DFT results

1. SmCuAl (P-62m): r2SCAN plasma frequency ω_p 3.03 eV, v_F,rms 3.21 ×10⁵ m/s, ρλ 19.2 ×10⁻¹⁶ Ω m², minimum unscreened plasma frequency 2.67 eV, max. plasma freq. 3.65 eV, ρ × λ (best axis) 13.2 ×10⁻¹⁶ Ω m²
2. Tl2PdCr2S6 (No. 12): r2SCAN magnetization M 0.00 Bohr magnetons per atom
3. NaAg2Cl3 (No. 71): GAM cell volume per atom 25.9 Å3/atom
4. CrB4 (101) on cubic ZnS (110), lattice match 2: r²SCAN+rVV10 (remark: this method failed a lab check: work of separation) work of separation 0.865 J m-2
5. La4Ga2Sn5 (P2/m): r2SCAN La 5d contribution to N(E_F) in states per eV per La atom 0.44, La 4f contribution to N(E_F) in states per eV per La atom 0.055, Ga 4s contribution to N(E_F) in states per eV per Ga atom 0.012, Ga 4p contribution to N(E_F) in states per eV per Ga atom 0.10, Sn 5s contribution to N(E_F) in states per eV per Sn atom 0.028, Sn 5p contribution to N(E_F) in states per eV per Sn atom 0.16
6. nickel (Ni), spin-unpolarized: r2SCAN density ρ 9.38 g/cm3, cohesive energy per atom 4.53 eV per atom, total DOS at the Fermi energy 3.422 per eV per atom [lab value: Ni (Fm-3m): cohesive energy 430.1 kJ/mol (enthalpy of atomisation); Ni (fcc, Fm-3m): density 8.9 g/cm³ (298 K)]
7. LaAl2Ge2 (No. 139): r2SCAN DOS(E_F) 0.38 per eV per atom
8. Ti2InSb3 (No. 115): r2SCAN DOS(E_F) 0.26 per eV per atom
9. BaSrMgSi2O7 (No. 4), self-trapped electron polaron: r2SCAN (remark: no self-trapped carrier was found) trapping energy 0.00 eV
10. SnAs2Po4 (No. 166): r²SCAN+rVV10 plasma frequency ω_p 1.30 eV, v_F,rms 6.36 ×10⁵ m/s, ρλ 195 ×10⁻¹⁶ Ω m², minimum unscreened plasma frequency 1.14 eV, max. plasma freq. 1.37 eV, ρ × λ (best axis) 177 ×10⁻¹⁶ Ω m²
11. ZrPt2In (Fm-3m): SCAN density of states N(E) averaged over approximately E_F ± 0.2 eV 0.520 states/eV per atom, average band velocity magnitude at E_F 6.836 10⁵ m/s
12. GaAlSb2 (No. 160), absolute temperature 600 K: r²SCAN+rVV10 phonon thermal conductivity 17 W/(m·K), isotope-pure lattice thermal conductivity (LTC) 17 W/(m·K), lattice thermal conductivity κ_L for 100 nm grains 6.3 W/(m·K), lattice component of thermal diffusivity 12 mm²/s, constant-volume heat capacity 1.41 MJ/(m³ K), anharmonic linewidth/frequency (heat-capacity-weighted, %) 1.1